First-principles data

* orthorhombic Mg6Hg3Ga2 (Ibam): r²SCAN total spin moment 0.00 μB/formula unit
* orthorhombic BaCu3O4 (Cmmm): N12 (remark: other calculations of this phase find no net moment) total spin moment 0.55 μB/formula unit
* cubic MgMnNi4 (F-43m): r²SCAN total spin moment 6.1 μB/formula unit
* monoclinic MnV3(PO4)4 (Pm): r²SCAN+U total spin moment 10.00 μB/formula unit
* tetragonal CePa3C4 (P4/mmm): r²SCAN+rVV10 total spin moment 0.00 μB/formula unit
* cubic Pd3AuH (Pm-3m): GGA-PBE total spin moment 0.00 μB/formula unit
* cubic ScTa3 (Fm-3m): r²SCAN total spin moment 0.00 μB/formula unit
* monoclinic Sb7As5O18 (Pc): HSE06+D3 total spin moment 0.00 μB/formula unit
* Cs2MoO4 (Cm): r²SCAN total spin moment 0.00 μB/formula unit
* tetragonal SrMn2P2 (I4/mmm): r²SCAN total spin moment 0.00 μB/formula unit
* hexagonal MgNiB (P6222): r²SCAN total spin moment 0.00 μB/formula unit
* monoclinic Y4CoZn (C2/c): r²SCAN total spin moment 0.00 μB/formula unit
* monoclinic RbAgMnO3 (P21/m): r²SCAN+U total spin moment 0.00 μB/formula unit
* orthorhombic AlAsO4 (C2221): r²SCAN total spin moment 0.00 μB/formula unit
* monoclinic SnReSSe3 (Pm): HSE (remark: another spin order may be lower) total spin moment 2.12 μB/formula unit
* Ru2Rh2Co3 (R3m): GGA-PBEsol (remark: another spin order may be lower) total spin moment 5.52 μB/formula unit
* Pd2MnIn (Fm-3m): r²SCAN (remark: the magnetic order is undecided) total spin moment 4.4 μB/formula unit
* tetragonal FeSi2 (I4/mcm): OFR2 (remark: not the ground state) total spin moment 1.00 μB/formula unit
* Y2NbO5 (P212121): r²SCAN (remark: the magnetic order is undecided) total spin moment 1.00 μB/formula unit
* orthorhombic Mn2Al5Ga (Pbam): GGA-PBEsol (remark: not the ground state) total spin moment 0.00 μB/formula unit
* Mg6SiSb2Te (P-4m2): GGA-PBE total spin moment 0.00 μB/formula unit
* tetragonal Cs2CuF4 (I4/mmm): vdW-DF (remark: other calculations of this phase find no net moment) total spin moment 1.00 μB/formula unit
* trigonal Ca3NS (P3m1): r²SCAN total spin moment 0.00 μB/formula unit
* rhombohedral MgHf(BO3)2 (R-3): r²SCAN+rVV10 total spin moment 0.00 μB/formula unit